Within r2SCAN+rVV10, CsMgBr3 [P63/mmc] is found to have a total magnetic moment per formula unit of 0.00 μB.
Within rev-vdW-DF2, tetragonal Ga₂TeS₂ [I4₁md] is found to have a total magnetic moment per formula unit of 0.00 μB.
Within r2SCAN, monoclinic Mg₂UN₃ [C2/m] is found to have a total magnetic moment per formula unit of 0.00 μB.
DyPd2In [Fm-3m] was studied in PBEsol+SOC (remark: other calculations of this phase find no net moment), where its net magnetic moment equals 4.76 μB per formula unit.